r2SCAN meta-GGA predicts that hexagonal VTa$_{2}$C in P6$_{3}$/mmc has a lowest zone-centre optic mode frequency (negative when imaginary) of -101.4 cm⁻¹.

PET-MAD-S 1.6 (machine-learned potential) predicts that tetragonal ZnAu$_{2}$Y$_{3}$ in P4/mmm has a lowest zone-centre optic mode frequency (negative when imaginary) of 47.91 cm⁻¹.

MEAM (force field) predicts that orthorhombic NiV$_{5}$ in Cmmm (pressure: 1.5 GPa) has a lowest zone-centre optic mode frequency (negative when imaginary) of 122.1 cm⁻¹.

MACE-MPA-0 (machine-learned potential) predicts that SrCaY2Au4Zn4 in C2/m (+2.4% biaxial strain in the (001) plane) has a lowest zone-centre optic mode frequency (negative when imaginary) of 38.94 cm⁻¹.

r2SCAN meta-GGA predicts that rhombohedral ordered Mg$_{0.4}$Cd$_{0.6}$S$_{0.2}$Se$_{0.8}$ in R3m (+1.5% (0001) biaxial strain, out-of-plane dimension fixed) has a lowest zone-centre optic mode frequency (negative when imaginary) of 27.35 cm⁻¹, an average electronic part of the relative permittivity of 5.356 and a long-wavelength index of refraction (isotropic average) of 2.314.

SevenNet-l3i5+D3(BJ) (machine-learned potential) predicts that rhombohedral PtN$_{2}$O$_{2}$ in R-3m (pressure: 1 GPa) has a lowest zone-centre optic mode frequency (negative when imaginary) of -124.0 cm⁻¹.

r2SCAN meta-GGA predicts that rhombohedral Y$_{3}$In$_{2}$Sc$_{2}$N$_{7}$ in R3m has a lowest zone-centre optic mode frequency (negative when imaginary) of 61.20 cm⁻¹, a lattice thermal conductivity (κ$_{xx}$ + κ$_{yy}$ + κ$_{zz}$)/3 at 300 K of 8.277 W/(m·K), a phonon thermal conductivity κ$_{ph}$ in the plane normal to c at 300 K of 9.305 W/(m·K) and an orientation-averaged phonon thermal conductivity at 300 K for isotopically pure material of 8.281 W/(m·K).

DFT (PBEsol) gives hexagonal TiWC$_{2}$ in P-6 a lowest zone-centre optic mode frequency (negative when imaginary) of 88.05 cm⁻¹.

rVV10 predicts that rhombohedral SnPb$_{2}$Br$_{6}$ in R-3m (pressure: 1 GPa) has a lowest zone-centre optic mode frequency (negative when imaginary) of 20.45 cm⁻¹.

HSE06 hybrid DFT gives orthorhombic ordered Sr$_{0.5}$Ca$_{0.5}$ZrO$_{3}$ in Imm2 (using the SrCaTi$_{2}$O$_{6}$ cell parameters) a lowest zone-centre optic mode frequency (negative when imaginary) of -91.43 cm⁻¹.

DFT (PBEsol) gives trigonal Al$_{2}$CuRu$_{3}$ in P3m1 a lowest zone-centre optic mode frequency (negative when imaginary) of 50.38 cm⁻¹, a phonon-limited in-plane resistivity ρ$_{ab}$ at 300 K of 42.42 micro-ohm cm, a phonon-limited resistivity along the c axis at 300 K of 78.41 micro-ohm cm, an electron-phonon coupling parameter of 0.821 and a conduction-electron mean free path at 300 K of 2.370 nm.

HSE06+D3(BJ) gives rhombohedral C$_{12}$H$_{12}$CrO$_{6}$ in R3 (pressure: 0.5 GPa) a lowest zone-centre optic mode frequency (negative when imaginary) of 71.88 cm⁻¹.

r2SCAN+D3(BJ) gives ZrS2 in P63mc a lowest zone-centre optic mode frequency (negative when imaginary) of 23.91 cm⁻¹ and a phonon thermal conductivity κ$_{ph}$ in the plane normal to c at 300 K of 15.17 W/(m·K). As measured, ZrS2 (P-3m1) has a thermal conductivity of 2.22 W/(m K).

r2SCAN meta-GGA gives monoclinic AgSrI$_{2}$Br in C2 (using the BaAgI$_{2}$Br cell parameters) a lowest zone-centre optic mode frequency (negative when imaginary) of 20.81 cm⁻¹, an average electronic part of the relative permittivity of 3.710 and a long-wavelength index of refraction (isotropic average) of 1.926.

PET-MAD-S 1.6 (machine-learned potential) gives tetragonal Zn$_{4}$LiBa$_{5}$ in P4/mmm a lowest zone-centre optic mode frequency (negative when imaginary) of 26.42 cm⁻¹.

r2SCAN meta-GGA predicts that orthorhombic zirconium orthogermanate (ZrGeO$_{4}$) in Cmmm (+3% (001) biaxial strain, out-of-plane dimension fixed) has a lowest zone-centre optic mode frequency (negative when imaginary) of 150.4 cm⁻¹, an average electronic part of the relative permittivity of 4.599 and a long-wavelength index of refraction (isotropic average) of 2.144.

PET-OMat-S+D3(BJ) (machine-learned potential) predicts that trigonal Zn$_{4}$HgCdS$_{6}$ in P3m1 has a lowest zone-centre optic mode frequency (negative when imaginary) of 22.15 cm⁻¹.

DFT (PBEsol) gives Au4AgIn in C2/m a lowest zone-centre optic mode frequency (negative when imaginary) of 54.83 cm⁻¹, an electron-phonon coupling parameter of 0.360 and a conduction-electron mean free path at 300 K of 13.66 nm.

DFT (PBEsol) gives triclinic AlSnKF$_{6}$ in P1 a lowest zone-centre optic mode frequency (negative when imaginary) of 57.19 cm⁻¹, an average electronic part of the relative permittivity of 2.522 and a long-wavelength index of refraction (isotropic average) of 1.588.

r2SCAN meta-GGA gives fluorite-type platinum dialuminide (+2.4% [111] uniaxial strain, lateral dimensions fixed) a lowest zone-centre optic mode frequency (negative when imaginary) of 219.3 cm⁻¹.

r2SCAN meta-GGA gives monoclinic SnMgP$_{2}$O$_{8}$ in C2/m (-1.5% (100) biaxial strain, out-of-plane dimension fixed) a lowest zone-centre optic mode frequency (negative when imaginary) of 160.7 cm⁻¹, an average electronic part of the relative permittivity of 2.899 and a long-wavelength index of refraction (isotropic average) of 1.703.

SevenNet-l3i5+D3(BJ) (machine-learned potential) predicts that tetragonal Ba$_{4}$PBiO in I4mm has a lowest zone-centre optic mode frequency (negative when imaginary) of -26.78 cm⁻¹.

HSEsol gives monoclinic ordered Sr$_{0.5}$Ca$_{0.5}$S$_{2}$ in P2/c a lowest zone-centre optic mode frequency (negative when imaginary) of 56.44 cm⁻¹.

PET-OMat-S (machine-learned potential) predicts that cubic Zn$_{3}$Au in Pm-3m (using the AuNi$_{3}$ cell parameters) has a lowest zone-centre optic mode frequency (negative when imaginary) of 123.7 cm⁻¹.

MACE-MPA-0 (machine-learned potential) gives triclinic ordered Ta$_{1.5}$Nb$_{0.5}$SnS$_{6}$ in P1 a lowest zone-centre optic mode frequency (negative when imaginary) of 26.52 cm⁻¹.

DFT (PBEsol) predicts that trigonal Bi$_{2}$SrO$_{6}$ in P-31m (pressure: 9 GPa) has a lowest zone-centre optic mode frequency (negative when imaginary) of 69.35 cm⁻¹, an average electronic part of the relative permittivity of 4.553, a long-wavelength index of refraction (isotropic average) of 2.134 and a refractive index difference n$_{e}$ − n$_{o}$ of -0.275.

DFT (PBEsol) predicts that NaIF6 in R-3 (remark: doubtful) has a lowest zone-centre optic mode frequency (negative when imaginary) of 58.15 cm⁻¹.

r2SCAN meta-GGA predicts that orthorhombic TlAgSe in Pnma has a lowest zone-centre optic mode frequency (negative when imaginary) of 22.47 cm⁻¹.

DFT (PBEsol) predicts that Sr2SiF8 in C2/m (+3% uniaxial strain along [001]) has a lowest zone-centre optic mode frequency (negative when imaginary) of 75.89 cm⁻¹.

DFT (PBEsol) predicts that rhombohedral ScKSe$_{2}$ in R-3m has a lowest zone-centre optic mode frequency (negative when imaginary) of 107.3 cm⁻¹, an average electronic part of the relative permittivity of 6.735, a long-wavelength index of refraction (isotropic average) of 2.595 and a refractive index difference n$_{e}$ − n$_{o}$ of -0.536.

BEEF-vdW predicts that RbAlF4 in P4/mmm has a lowest zone-centre optic mode frequency (negative when imaginary) of 78.11 cm⁻¹.

MACE-MPA-0 (machine-learned potential) predicts that orthorhombic ordered ZnSe$_{0.125}$Te$_{0.875}$ in Fmm2 has a lowest zone-centre optic mode frequency (negative when imaginary) of 47.81 cm⁻¹.